First-principles data

When Mg2SnSSe2 in I4mm is calculated with GGA-PBEsol, the calculated VBM–CBM gap is 0.00 eV.
We ran r2SCAN fit to orders on Fe5Li2S8 in P1 (transition: Curie) and found that its θCW (fit to energies of magnetic configurations) is -2351 K.
When Cs2NaCmCl6 in Fm-3m is calculated with r2SCAN+rVV10 (remark: the magnetic order is undecided), the largest atomic magnetic moment is 6.65 μ_B, the μ0M is 0.26 T and the energetic preference for ferromagnetism over the lowest-lying alternative ordering is 0.0 meV per magnetic atom.
We ran GGA-PBEsol on V3NbN4 in P4/mmm and found that its electronic DOS in a window of about ±0.2 eV centered on the Fermi energy is 0.761 states/eV per atom.
Experimentally, unstrained SiC (3C, F-43m) has a hole mass of 0.45 m_e. We ran GGA-PBE on zincblende SiC (ε_[110] = +1%, uniaxial) and found that its mh* (harmonic average over directions) is 0.491 m_0.
When PbSi5C3Ge3 in Cm is calculated with LAK, the calculated VBM–CBM gap is 0.00 eV.
When Sn2KCsP2 in P6_3/mmc is calculated with r2SCAN with spin-orbit coupling, the Eg (r2SCAN+SOC) is 0.77 eV.
We ran HSE06+D3 on Hf2CuSe4Br in P-3m1 and found that its formation energy per atom is -1.23 eV atom⁻¹.
When ZrTaN2 in P-6m2 is calculated with r²SCAN, the cell volume per atom is 11.2 Å3/atom.
We ran revPBE on Sn4Ge3Si5 in Cm and found that its calculated VBM–CBM gap is 0.00 eV.
When AlInBi2Se5 in R3m is calculated with optB86b-vdW, the cell volume per atom is 28.1 Å3/atom.
We ran r²SCAN on SnRb4 in Im-3m and found that its calculated VBM–CBM gap is 0.00 eV.